{"compound": "Sc3Rh4Sn", "space_group": "R-3m", "method": "r²SCAN", "enthalpy of formation [eV atom⁻¹]": -0.99}
{"compound": "Ag₂AsBiTe₄", "space_group": "P2/m", "method": "r²SCAN+rVV10", "average Bader volume per Ag atom [Å^3]": 20.7, "average Bader volume per Bi atom [Å^3]": 25.8, "average Bader volume per As atom [Å^3]": 21.8, "average Bader volume per Te atom [Å^3]": 32.1}